[r2SCAN+rVV10] BaSiSe₃ in P2₁/c: electron density of states mass = 5.7 m_e, effective density of conduction states at 300 K = 3.4e+20 per cm³, distance to the next conduction band = 0.00 eV, hole mass = 2.2 m_e, hole density of states mass = 2.1 m_e, effective density of valence states at 300 K = 7.5e+19 per cm³
[SevenNet-l3i5 (machine-learned potential)] Co₂CaSiSb in Fmm2: highest zone-centre vibration of the computed cell = 344.8 cm⁻¹
[r2SCAN+rVV10] a-Ge₂₃As₁₈Se₄₁Te₁₈ (remark: a learned potential made the glass; its conductivities tend to be high): Cahill-Pohl minimum thermal conductivity at 300 K = 0.27 W/(m K), Cahill-Pohl minimum thermal conductivity at high temperature = 0.27 W/(m K), longitudinal speed of sound = 2.29 km/s, transverse speed of sound = 1.25 km/s
[r2SCAN] CuAl in P212121: mean Bader basin volume (Cu) = 17.2 Å³, mean Bader basin volume (Al) = 9.4 Å³
[r2SCAN] Zn₂MgSe₃ in Cc: elastic constant (C44) = 22.0 GPa, elastic constant (C55) = 21.2 GPa, elastic constant (C66) = 27.7 GPa, elastic constant (C15) = 9.4 GPa, elastic constant (C25) = -9.0 GPa, elastic constant (C35) = -0.3 GPa
[r2SCAN] Fe₂Ti₃ in P4/mmm: nearest neighbours (Ti–Fe) = 2.55 Å, nearest neighbours (Ti–Ti) = 2.84 Å
[r2SCAN] Al₃AcSrO₇ in Cmm2, at 300 K: cubic forces at classical thermal displacements percent of harmonic = 15, four phonon percent of heat carrying phonons scattering = 9, tunnelling percent of conductivity = 13
[r2SCAN] Mo₃KSe₃ in P6₃/m: quadrupole coupling size (Mo) = 3.47 MHz, highest NQR line (Mo) = 0.962 MHz, field gradient Vzz (Se) = -9.16 ×10²¹ V/m², field gradient's asymmetry (Se) = 0.61
[r2SCAN] Na6CdF12 in R-3: plasma frequency = 0.85 eV, rms Fermi velocity = 1.32 ×10⁵ m/s, resistivity times mean free path = 92.2 ×10⁻¹⁶ Ω m², lowest plasma frequency = 0.68 eV, highest plasma frequency = 0.92 eV, resistivity times mean free path along best axis = 79.6 ×10⁻¹⁶ Ω m²
[r2SCAN] Bi₃CuO₆ in P2/m: lowest optical phonon at the zone centre (negative if imaginary) = 14.56 cm⁻¹
[PBEsol] Ga₂Be₂O₅ in Ima2, (211) facet: surface energy = 1.0 J/m²
[optB88-vdW] AgSc2AsSe2 in I-4m2: volume = 28 Å³ per atom
[r2SCAN+rVV10] AgY₅Se₈ in F-43m: highest phonon frequency = 252 cm-1, highest longitudinal phonon frequency at gamma = 252 cm-1, mean phonon frequency = 134 cm-1, Debye temperature of the mean phonon frequency = 257 K, widest phonon gap = 0 cm-1, zero point energy = 24.9 meV/atom
[r2SCAN] Rh₃Fr₂O₄ in Fmmm: electrons per atom (filled shells, Rh 4d) = 7.7, band centre from the Fermi level (filled shells, Rh 4d) = -2.96 eV, electrons per atom (filled shells, O 2p) = 4.9, band centre from the Fermi level (filled shells, O 2p) = -4.92 eV
[r2SCAN+rVV10] Fm-3m CaSe(100) on an I-42d AgInSe₂(101) substrate: work of separation = 0.36 J/m², shortest distance across = 2.77 Å, interface dipole = -1.03 eV
[r2SCAN+rVV10] C₁₇H₂₂N₂O₂ in P1: distance to the next valence band = 0.34 eV
[r2SCAN] Chevrel-phase Mo₆YS₈ in R-3, (11-20) facet, outermost layer half a layer of S, subsurface half a layer of S and Mo: outer atoms move out from slab middle (S) = 0.07 Å
[r2SCAN] cubic Y₂O₃ in Ia-3, Zn-for-Y substitution (Zn_Y) (remark: the host may rearrange around Zn_Y(+1)): transition level above valence band (+1/0) = 0.18 eV
[r2SCAN+U+rVV10] MnFr₄Cl₆ in P4/m: magnetic moment = 0.0 μB per atom
[r2SCAN] C14 Ru₂Gd: colour CIELAB (L*) = 83, colour CIELAB (a*) = -1, colour CIELAB (b*) = 3, colour CIELAB (C*) = 3
[r2SCAN] Ga₃In₃Mg₄ in I-43d: plasma frequency = 4.07 eV, rms Fermi velocity = 6.56 ×10⁵ m/s, resistivity times mean free path = 20.4 ×10⁻¹⁶ Ω m²
[r2SCAN+rVV10] Zn₃PAt₃ in Pm: energy above hull = 4 meV/atom, density = 6.55 g/cm³, formation energy with spin-orbit coupling = -0.311 eV/atom
[r2SCAN + SOC] La₃SbS₆ in Cmc2₁, hole transport: Seebeck coefficient at 600 K (doping 1e+18 per cm³) = 721 μV/K, Seebeck coefficient at 600 K (doping 1e+19 per cm³) = 522 μV/K, Seebeck coefficient at 600 K (doping 1e+20 per cm³) = 323 μV/K
[r2SCAN] CuTiSi₂ in P4/nmm, (112) facet, outermost layer Si, subsurface Ti: surface energy = 1.8 J/m²
[r2SCAN+rVV10 and r2SCAN] SnBa₃TeS₄ in Cmcm: strongest infrared line = 388 cm-1, strongest infrared line's intensity = 470 km/mol, total infrared intensity = 2619 km/mol, highest polar longitudinal frequency = 412 cm-1
[HSE06] cotunnite-type SrH₂, (001) facet, outermost layer H, subsurface Sr, from the bulk band edges: surface electron affinity = 0.8 eV
[r2SCAN] Al₂Ca₃P₄ in C2/c, (20-1) facet: surface energy = 0.8 J/m²
[r2SCAN + SOC] GaCrV in P3m1: orbital moments (spins along c, V) = -0.017 μB, orbital moments (spins along a, V) = -0.015 μB
[r2SCAN+rVV10 with HSE06 band edges] Ba2P2S6 in P21/c, Ba vacancy: unpaired electrons (charge +2) = 0.00, unpaired electrons (charge +1) = 1, unpaired electrons (charge -2) = 0.00
[r2SCAN+rVV10] BiCl₃ in P-31m: nearest neighbours (Bi–Cl) = 2.73 Å
[r2SCAN] MoAlZnO₄ in Cmcm: Neel temperature = 124 K, mean field temperature = 691 K, Curie Weiss temperature = -593 K
[r2SCAN+rVV10 with HSE06 band edges] As₂Se₂S in C2/m, F-for-Se substitution (F_Se), site 4i at 0.48 0 0.72: zero phonon line (electron capture at charge 0) = 0.69 eV, relaxation energy (electron capture at charge 0) = 0.56 eV, mean phonon energy (electron capture at charge 0) = 10 meV, lower bound on the Huang Rhys factor (electron capture at charge 0) = 56.6, classical barrier to nonradiative capture (electron capture at charge 0) = 0.01 eV